r2SCAN+rVV10 with HSE06 band edges predicts that I41/a CaWO4(112) on P63mc CdS(11-20) has a valence offset (film less substrate) of -2.02 eV and a conduction offset (film less substrate) of 1.37 eV.
r2SCAN+rVV10 with HSE06 band edges gives Fm-3m NaBr(110) on I-4 ZnAl2Te4(100), fit 3 a valence offset (film less substrate) of -0.663 eV and a conduction offset (film less substrate) of 2.48 eV.
HSE gives ZnGeAs₂(110)/CuAlSe₂(110) (remark: not checked against measurements) a valence offset (film less substrate) of 0.71 eV and a conduction offset (film less substrate) of -0.55 eV.
r2SCAN+rVV10 with HSE06 band edges gives BiOCl(001)/MoSe₂(0001) a valence offset (film less substrate) of -2.89 eV and a conduction offset (film less substrate) of -0.924 eV.
r2SCAN+rVV10 with HSE06 band edges gives t-HfO₂(101)/cubic C(110), lattice match 2 a valence offset (film less substrate) of -1.36 eV and a conduction offset (film less substrate) of -0.359 eV. Measurements on the interface of C with HfO2 find a valence band offset of 2.6 eV (C's edge is the higher, 120 C ALD film on H-terminated diamond) and a conduction band offset of 2.7 eV (in size, 120 C ALD film on H-terminated diamond).
r2SCAN+rVV10 with HSE06 band edges gives InSiTe₃(0001)/t-ZrO₂(101) a valence offset (film less substrate) of 2.67 eV and a conduction offset (film less substrate) of -2.15 eV.
r2SCAN+rVV10 with HSE06 band edges gives PtAs₂(100)/RuSe₂(100) a valence offset (film less substrate) of 0.884 eV.
r2SCAN+rVV10 with HSE06 band edges predicts that B₄C(010)/Zn₂SiO₄(112̄0) has a valence offset (film less substrate) of 1.94 eV and a conduction offset (film less substrate) of 0.87 eV.
r2SCAN+rVV10 with HSE06 band edges predicts that InGaN₂(100) [wurtzite (11-20)]/Cu₂ZnGeSe₄(001) has a valence offset (film less substrate) of -0.18 eV and a conduction offset (film less substrate) of 0.62 eV.
r2SCAN+rVV10 with HSE06 band edges gives Ba₃GeO(010)/AlGaN₂(100) [wurtzite (11-20)] a valence offset (film less substrate) of 3.31 eV and a conduction offset (film less substrate) of -0.50 eV.
r2SCAN+rVV10 with HSE06 band edges predicts that I-42d CuAlSe2(101) on P63mc CdSe(11-20) has a valence offset (film less substrate) of 0.386 eV and a conduction offset (film less substrate) of 1.24 eV.
r2SCAN+rVV10 with HSE06 band edges predicts that I41/a BaMoO4(001) on Aem2 Bi2TeO5(100) has a valence offset (film less substrate) of -1.60 eV and a conduction offset (film less substrate) of 0.84 eV.
r2SCAN+rVV10 with HSE06 band edges gives KF(100)/K₂HgO₂(001) a valence offset (film less substrate) of -2.98 eV and a conduction offset (film less substrate) of 2.13 eV.
r2SCAN+rVV10 with HSE06 band edges gives tetragonal PbTiO₃(100)/Ag₂ZnSiS₄(010) a valence offset (film less substrate) of -0.54 eV and a conduction offset (film less substrate) of -0.66 eV.
r2SCAN+rVV10 with HSE06 band edges predicts that TlCl(100)/SrS(100) has a valence offset (film less substrate) of 0.02 eV and a conduction offset (film less substrate) of -1.13 eV.
r2SCAN+rVV10 with HSE06 band edges predicts that Cu₂ZnGeSe₄(101)/rhombohedral MoS₂(0001) has a valence offset (film less substrate) of -0.0713 eV and a conduction offset (film less substrate) of -0.687 eV.
r2SCAN+rVV10 with HSE06 band edges gives WSe₂(0001)/GaP(100) a valence offset (film less substrate) of -0.02 eV and a conduction offset (film less substrate) of -0.82 eV.
r2SCAN+rVV10 with HSE06 band edges predicts that PbS(100)/RbDyO₂(0001) (remark: 4f levels left out) has a valence offset (film less substrate) of -0.384 eV and a conduction offset (film less substrate) of -4.98 eV.
r2SCAN+rVV10 with HSE06 band edges predicts that NbRuSb(100)/TmOI(001) (remark: 4f levels left out) has a valence offset (film less substrate) of 2.28 eV and a conduction offset (film less substrate) of -0.744 eV.
r2SCAN+rVV10 with HSE06 band edges gives BaNiF₆(112̄0)/rhombohedral InSe(0001) a valence offset (film less substrate) of -3.57 eV and a conduction offset (film less substrate) of -0.72 eV.
r2SCAN+rVV10 gives CdZnTe₂(100) [zincblende (110)]/InAs(110) (remark: not checked against measurements) a valence offset (film less substrate) of 0.02 eV and a conduction offset (film less substrate) of 1.11 eV.
r2SCAN+rVV10 with HSE06 band edges gives cubic ZrO₂(110)/BaO(100) a valence offset (film less substrate) of -0.557 eV and a conduction offset (film less substrate) of 1.21 eV.
r2SCAN+rVV10 with HSE06 band edges gives Y₃TaO₇(110)/t-ZrO₂(101) a valence offset (film less substrate) of 0.738 eV and a conduction offset (film less substrate) of 0.111 eV.
r2SCAN+rVV10 with HSE06 band edges predicts that AlSb(110)/SrS₂(001), lattice match 3 has a valence offset (film less substrate) of -0.101 eV and a conduction offset (film less substrate) of -0.923 eV.
r2SCAN+rVV10 with HSE06 band edges gives Pnma La2TiO5(001) on Pnma Sb2S3(100) a valence offset (film less substrate) of -1.95 eV and a conduction offset (film less substrate) of 1.36 eV.
r2SCAN+rVV10 with HSE06 band edges gives Pnma NdRhO3(001) on Pnma LaRhO3(001) (remark: 4f levels left out) a valence offset (film less substrate) of -0.0999 eV and a conduction offset (film less substrate) of 0.0161 eV.
r2SCAN+rVV10 with HSE06 band edges gives ZnWO₄(110)/SrO₂(001) a valence offset (film less substrate) of -1.73 eV and a conduction offset (film less substrate) of -2.09 eV.
r2SCAN+rVV10 with HSE06 band edges gives CuInTe₂(110)/AgAlTe₂(110), lattice match 3 (remark: this method missed its lab check) a valence offset (film less substrate) of 0.45 eV and a conduction offset (film less substrate) of -0.68 eV.
r2SCAN+rVV10 with HSE06 band edges gives AgYTe₂(001)/SiO₂(001) [P4₁2₁2] a valence offset (film less substrate) of 4.01 eV and a conduction offset (film less substrate) of -2.10 eV.
r2SCAN+rVV10 with HSE06 band edges predicts that BAs(110)/CuInSe₂(110) has a valence offset (film less substrate) of 0.506 eV and a conduction offset (film less substrate) of 1.52 eV.
HSE gives I-42d ZnSnAs2(110) on P-4m2 InGaAs2(100) [zincblende (110)] (remark: not checked against measurements) a valence offset (film less substrate) of 0.01 eV and a conduction offset (film less substrate) of 0.08 eV.
r2SCAN+rVV10 with HSE06 band edges predicts that La₂Hf₂O₇(110)/Te(101̄0) has a valence offset (film less substrate) of -2.09 eV and a conduction offset (film less substrate) of 3.40 eV.